r²SCAN run on Ti1 W3 (No. 12) finished: cell volume V (Z = 4) = 254.7 Å³, volume per atom = 15.92 Å³
r²SCAN run on Fe1 Ir1 Y1 (No. 91) finished: volume of the unit cell (Z = 4) = 208.1 Å³
r²SCAN run on Co2 Mo3 Ru10 Ta1 (No. 139) finished: volume of the conventional unit cell = 440.1 Å³, number of formula units Z = 2
r²SCAN run on Ag1 Al4 Ge2 Y1 (No. 166) finished: conventional cell volume (hexagonal axes, Z = 3) = 476.3 Å³
SevenNet-l3i5 (machine-learned potential) run on TlSe-type thallium indium sulfide finished: conventional cell volume = 433.4 Å³, number of formula units Z = 4
rigid-ion Morse (force field) run on Mg1 O3 Zn2 (No. 36) finished: conventional cell volume (24 atoms) = 282.6 Å³
PBEsol run on NpPd2Si2 (I4/mmm) (remark: not the ground state) finished: unit cell volume (10 atoms) = 165.1 Å³, volume per atom = 16.51 Å³
PBEsol run on Ag4 Au3 Bi3 Cu2 (No. 156) finished: cell volume V = 236.3 Å³, number of formula units Z = 1, volume per atom = 19.69 Å³
SCAN+rVV10 run on Fe2 Ga1 Pt2 (No. 12) (remark: doubtful: it relaxed to a cell whose proportions differ from the given one's by over 8%) finished: unit cell volume (Z = 2) = 134.9 Å³
PBEsol run on defect chalcopyrite HgGa2S4 (I-4) finished: volume of the unit cell (14 atoms) = 310.8 Å³
PBEsol run on Nb1 Pt2 (No. 69) finished: conventional cell volume (Z = 4) = 191.3 Å³
SevenNet-l3i5+D3(BJ) (machine-learned potential) run on O8 Si3 Sn1 (No. 65) finished: volume of the conventional unit cell = 213.6 Å³, number of formula units Z = 2
PBE run on Ag3 Ca1 Li2 (No. 164) finished: cell volume V (Z = 1) = 121.1 Å³
SevenNet-l3i5 (machine-learned potential) run on C1 Hf1 Si1 V1 (No. 160) (remark: doubtful: it relaxed to a cell whose proportions differ from the given one's by over 8%) finished: volume of the unit cell (hexagonal axes) = 161.7 Å³, number of atoms in the cell = 12, volume per atom = 13.47 Å³
r²SCAN run on AgCd2AlS4 (I-42m) finished: volume of the conventional unit cell (16 atoms) = 372.2 Å³
MS-PBEl run on Mo1 Nb1 Ru1 (No. 156) finished: unit cell volume (3 atoms) = 46.83 Å³, volume per atom = 15.61 Å³